DFT results

| compound | space group | theory | total magnetic moment per formula unit [μB] |
|---|---|---|---|
| Be(NH2)Br | C2221 | r²SCAN+rVV10 | 0.00 |